1. CuGa2Se4 (space group P-42m): DFT-r2SCAN elastic constant (C11) 65.6 GPa, elastic constant (C12) 47.1 GPa, elastic constant (C13) 35.0 GPa, elastic constant (C33) 69.0 GPa, elastic constant (C44) 29.4 GPa, elastic constant (C66) 28.3 GPa
2. SrTaO2N (space group Cc): DFT-r2SCAN elastic constant (C11) 235 GPa, elastic constant (C12) 114 GPa, elastic constant (C13) 72.3 GPa, elastic constant (C22) 311 GPa, elastic constant (C23) 114 GPa, elastic constant (C33) 351 GPa
3. alpha-NaOH (space group Cmcm): r2SCAN+rVV10 (remark: elastically unstable) elastic constant (C44) 19.0 GPa, elastic constant (C55) 35.1 GPa, elastic constant (C66) -11.4 GPa
4. ZrY₂O₅ (space group Pnma): DFT-r2SCAN elastic constant (C44) 102 GPa, elastic constant (C55) 102 GPa, elastic constant (C66) 103 GPa